{"compound": "HfCl4", "space_group": "P2/c, monoclinic", "system": "300 K", "method": "r2SCAN+rVV10", "lattice thermal conductivity (a) [W/(m K)]": 0.53, "lattice thermal conductivity (b) [W/(m K)]": 0.52, "lattice thermal conductivity (c) [W/(m K)]": 1.1}
{"compound": "HfZrO4", "space_group": "Pc, monoclinic", "system": "vacancy-W pair (V_Hf–W_Hf), alloy with ordered site occupancy", "method": "r2SCAN", "remark": "the host may rearrange around W_Hf–v_Hf(+1); W_Hf–v_Hf can rearrange into a lower defect; the host may rearrange around v_Hf(-1); v_Hf can rearrange into a lower defect; a level of W_Hf–v_Hf may be missing", "binding energy (positive if they attract) (W_Hf(+2) + v_Hf(-1) → W_Hf–v_Hf(+1)) [eV]": 0.87}